First-principles data

| Formula | Symmetry | Functional | Volume [Å³ per atom] |
|---|---|---|---|
| Pu2Ti2O7 | C2/m | r²SCAN+U | 16.0 |
| ordered Fe3Ga0.5Al0.5 | Cmmm | DFT (r2SCAN) | 12.1 |
| FeRh6Ga5 | Cmmm | DFT (r2SCAN) | 13.5 |
| MgSc6Si2S14 | P3 | DFT (r2SCAN) | 18.8 |